## Fm-3m NaBr(100) on Pbcn Rh2S3(100)
r²SCAN+rVV10 results
work of separation: 0.714 J/m²
shortest distance across: 2.70 Å
interface dipole: -1.53 eV

## Mn4WV3 (Pmmm)
DFT-r2SCAN results
shear modulus: 81.0 GPa
Young's modulus: 193 GPa
Poisson ratio: 0.19
density: 8.57 g/cm³
hydrostatic bulk modulus: 104 GPa
universal anisotropy index: 0.03

## BiLi2NaBr6 (R3), neutral sodium vacancy (VNa), 40-atom host supercell
DFT-HSE06 results
calculated widest gap near the Fermi level: 4.122 eV
calculated gap between filled and empty levels: 0.000 eV

## SrAg2Sn2 (C2/m)
DFT-r2SCAN results
permittivity at 633 nm (ε1): 3.9
permittivity at 633 nm (ε2): 11

## Te2PtS6 (C2/m)
HSE06+D3 results
mean distance from Te to its 5 nearest neighbours: 2.572 Å

## In4SnMgSe8 (R3m), neutral indium vacancy (VIn) (6-fold site), 28-atom host supercell
optB88-vdW results
density of states within about 0.4 eV of the Fermi level: 0.177 states/eV per atom

## FeMoF6 (R-3)
r²SCAN+U results
energy of formation: -2.72 eV/atom

## MoNbInO7 (P-3)
r²SCAN+rVV10 results
density: 4.99 g/cm³
energy above competing phases: 89 meV/atom
cohesive energy: 5.82 eV/atom

## TaHfC (Pnma)
DFT-r2SCAN results
energy of formation: -0.68 eV/atom

## BiZn4Au3Ba2 (P-4m2)
DFT-r2SCAN results
quadrupole coupling size (Bi): 578 MHz
highest NQR line (Bi): 96.4 MHz

## Pt9PdFe2 (P4/mmm)
DFT-r2SCAN results
states at the Fermi level: 0.73 per eV per atom

## Nb3ZrC4 (Cmmm)
DFT-r2SCAN results
wavelength (dip in reflectance): 490 nm
reflectance (dip in reflectance): 33 %

## SrBeGeO4 (I-4)
DFT-HSE06 results
calculated band gap: 6.20 eV

## TmCa3Sb3 (Cc)
r²SCAN+rVV10 results
nearest neighbours (Tm–Sb): 3.05 Å
nearest neighbours (Ca–Sb): 3.10 Å

## V2O5 (001) grown on InN (0001)A
r²SCAN+rVV10 results
work of separation: 1.46 J/m²
shortest distance across: 1.39 Å

## ZnCd3Se4 (P-43m), XPS Cd 3d signal, reference: cadmium, in space group 194
DFT-r2SCAN results
binding energy from the valence band top: 404.25 eV
binding energy shift: -0.95 eV
initial state part of the shift: -1.94 eV
screening part of the shift: 1.00 eV

## Mn5Ba4Rb2TeO18 (R-3m)
r²SCAN+U results
energy of formation: -2.23 eV/atom

## Ni6Gd3Si2 (Im-3m)
DFT-r2SCAN results
elastic constant (C11): 193 GPa
elastic constant (C12): 87.2 GPa
elastic constant (C44): 80.7 GPa

## Sr2Pt2Sn3 (C2/m)
DFT-r2SCAN results
elastic constant (C46): -3.8 GPa

## WOCl4 (I4), at 300 K
r²SCAN+rVV10 results
cubic forces at classical thermal displacements percent of harmonic: 15
four phonon percent of heat carrying phonons scattering: 24
tunnelling percent of conductivity: 5

## Cs2GeCl6 (Fm-3m)
r²SCAN+rVV10 results
band centre from the valence band top (filled shells, Cl 3p): -1.30 eV

## TiCuGa (Imma)
DFT-r2SCAN results
reflectance (450 nm): 45 %
reflectance (550 nm): 51 %
reflectance (633 nm): 54 %
reflectance (650 nm): 55 %

## InSc8S4 (I4/m)
DFT-r2SCAN results
electron phonon coupling lambda: 0.17
three lowest branches share of lambda: 13 %
superconducting temperature: 0.00 K
superconducting temperature anisotropic: 0.00 K
Sommerfeld coefficient with phonon enhancement: 12 mJ/(K² mol of formula units)
states of both spins at Fermi level: 0.33 per eV per atom

## Ti2Sc (P-62m)
DFT-r2SCAN results
net moment: 0.00 μB/atom

## LaCuGa3 (I4mm)
DFT-r2SCAN results
reflectance (450 nm): 54 %
reflectance (550 nm): 59 %
reflectance (633 nm): 60 %
reflectance (650 nm): 60 %

## TiC contact to BAs (110)
DFT-r2SCAN results
interface energy: 0.955 J/m²

## PtRu2La5 (I4/mcm)
DFT-r2SCAN results
volume: 26.5 Å³/atom

## AgPdBF6 (P1)
r²SCAN+SOC results
valence spin splitting: 170 meV
conduction spin splitting: 6 meV

## In11Ni6La5 (Cmmm), (100) slab, top layer In, then 2 La
DFT-r2SCAN results
surface energy: 1.13 J/m2

## Bi2O3 (P-43n)
DFT-HSE06 results
calculated band gap: 1.75 eV
measured: Bi2O3 (tetragonal): band gap = 2.78 eV

## Sc6CSb2 (Fm-3m)
DFT-r2SCAN results
states at Fermi level with spin-orbit coupling: 0.54 per eV per atom

## CuNdS2 (P2_1/c), hydrogen at an interstitial site (H(i)), at the defect's most favorable μ limit
r²SCAN with HSE06 band edges results
formation energy with Fermi level at valence band top (charge +1): 0.67 eV
formation energy with Fermi level at valence band top (charge 0): 1.94 eV
formation energy with Fermi level at valence band top (charge -1): 2.98 eV